{"compound": "AgNO₃", "space_group": "R3c, No. 161", "method": "r2SCAN meta-GGA", "conventional cell volume (hexagonal axes, 30 atoms) [Å³]": 377.1}
{"compound": "Bi₁₀Se₃", "space_group": "R3̄m, No. 166", "method": "r2SCAN+D4", "unit cell volume (hexagonal axes) [Å³]": 1311, "number of formula units Z": 3}
{"compound": "Ti₂HfNbC₄", "space_group": "P4mm, No. 99", "method": "HSE06 hybrid DFT", "unit cell volume (8 atoms) [Å³]": 87.32}
{"compound": "TaSeF3", "space_group": "Cc", "method": "r2SCAN+rVV10", "cell volume [Å³]": 365.4, "number of atoms in the cell": 20}
{"compound": "TiIrGe", "space_group": "Pnma, No. 62", "method": "r2SCAN meta-GGA", "cell volume V (12 atoms) [Å³]": 182.8}
{"compound": "Ru4AuAl5", "space_group": "P4/mmm", "method": "PET-OMat-S (machine-learned potential)", "unit cell volume (10 atoms) [Å³]": 140.5}
{"compound": "CsNd₂CuSe₄", "space_group": "P2/m, No. 10", "method": "HSE06 hybrid DFT", "unit cell volume [Å³]": 477.1, "number of atoms in the cell": 16, "volume per atom [Å³]": 29.82}
{"compound": "NaVS2", "space_group": "R3m", "method": "SevenNet-0 (machine-learned potential)", "remark": "not the ground state", "volume of the unit cell (hexagonal axes) [Å³]": 220.1, "number of formula units Z": 3}
{"compound": "AgZn₂InSe₄", "space_group": "Cm, No. 8", "method": "r2SCAN meta-GGA", "unit cell volume [Å³]": 404.7, "number of formula units Z": 2, "volume per atom [Å³]": 25.30}
{"compound": "Cu₆ZnGa", "space_group": "P6̄m2, No. 187", "method": "r2SCAN+SOC", "conventional cell volume (Z = 1) [Å³]": 95.97}
{"compound": "MgZn₃O₄", "space_group": "I4/mmm, No. 139", "method": "r2SCAN meta-GGA", "unit cell volume [Å³]": 153.9, "number of atoms in the cell": 16}
{"compound": "open-framework Si (Si24)", "method": "DFT (PBE)", "cell volume V (24 atoms) [Å³]": 529.8, "volume per atom [Å³]": 22.07}
{"compound": "rhombohedral perovskite LaMnO₃", "method": "CHGNet 0.3.0 (machine-learned potential)", "conventional cell volume (hexagonal axes) [Å³]": 374.1, "number of formula units Z": 6, "volume per atom [Å³]": 12.47}
{"compound": "WMo₃", "space_group": "P2/m, No. 10", "method": "DFT (PBEsol)", "unit-cell volume [Å³]": 61.77, "number of formula units Z": 1}
{"compound": "SrCuHfO₄", "space_group": "I4mm, No. 107", "method": "MACE-MPA-0 (machine-learned potential)", "unit cell volume (14 atoms) [Å³]": 177.9}
{"compound": "MgZnO₂", "space_group": "P4̄m2, No. 115", "method": "DFT (PBEsol)", "unit-cell volume [Å³]": 47.39, "number of formula units Z": 1, "volume per atom [Å³]": 11.85}